First-principles data

Crystal; Space group; Method; Result
ceria (CeO2); Fm-3m; SevenNet-l3i5 (machine-learned potential); unit cell volume (Z = 4) 163.2 Å³
Ru3Pt2; P63/mmc, No. 194; r2SCAN; unit cell volume (10 atoms) 142.4 Å³
PtPdGe2; Pmc21, No. 26; PBE; cell volume V (Z = 2) 134.0 Å³
VCo4Ga3; I4/mmm; r2SCAN; cell volume V (16 atoms) 186.5 Å³
ordered Na1.5Li0.5BeS2; Cm, No. 8; PBEsol; volume of the unit cell (20 atoms) 346.3 Å³
double perovskite Ba2CoMoO6; -; PET-OMat-S (machine-learned potential); "volume of the unit cell 547.9 Å³; number of formula units Z 4"
HgZn3S4; Pmn21; r2SCANh; "cell volume V 335.5 Å³; number of formula units Z 2; volume per atom 20.97 Å³"
PtPdAuCd; P2/m, No. 10; PBEsol; cell volume V (4 atoms) 64.72 Å³